Ga$_{2}$LaRu$_{2}$Y [P$\bar{3}$m1, no. 164] / r²SCAN / mean La Bader volume 22.4 Å³ / mean Y Bader volume 15.2 Å³ / mean Ru Bader volume 25.5 Å³ / mean Ga Bader volume 18.5 Å³